When n-type carriers in CuMg₁₄AlO₁₆ in P4/mmm is calculated with HSE06+SOC, the S at carrier concentration 1e+18 cm⁻³ and T = 600 K is -449 μV/K, the S at carrier concentration 1e+19 cm⁻³ and T = 600 K is -255 μV/K and the S at carrier concentration 1e+20 cm⁻³ and T = 600 K is -94 μV/K.